Simulation summary

Sc₂SbS₃Br₃ [P2₁/m] / r2SCAN+D4 / net magnetization: 0.00 μB per atom
Al₂BAs₃ [P3m1], +3.6% shear, axes [11̄00] and [0001] / HSE06@PBE / calculated bandgap energy: 1.12 eV
Al₂MgGe₂O₈ [Cmce] / DFT (r2SCAN) / volume per atom: 9.9 Å³/atom
MgO [Fm-3m], (110) surface, 10.5 Å film / DFT (PBE) / calculated direct gap E_g,dir: 2.027 eV; vs measured: bulk MgO (Fm-3m): band gap 7.7 eV (direct, optical)
AgK₃O [Pm3̄m] / r2SCAN+rVV10 / theoretical density: 2.77 g/cm³ / energy above the convex hull of competing phases: 94 meV atom⁻¹ / crystal binding energy relative to isolated atoms: 2.39 eV atom⁻¹
Ti₂CsAs₂H [P4/mmm] / DFT (PBEsol) / net magnetization: 0.00 μB per atom
MoCoCl₅ [P1̄] / r2SCAN+rVV10 / net magnetization: 0.86 μB per atom
cesium hydride [I4₁/amd] / hybrid DFT (HSE06) / calculated minimum direct energy gap: 3.04 eV; vs measured: CsH (Fm-3m): band gap 4.4 eV (at zero pressure)